Calculated properties

We ran r2SCAN+rVV10 on SiCN:H glass (47 at.% Si, 6 at.% C, 18 at.% N and 29 at.% H, ρ = 2.487 g/cm³) (remark: a learned potential made the glass) and found that its vibrational entropy at room temperature is 1.42 k_B per atom and its phonon zero-point energy is 140 meV/atom.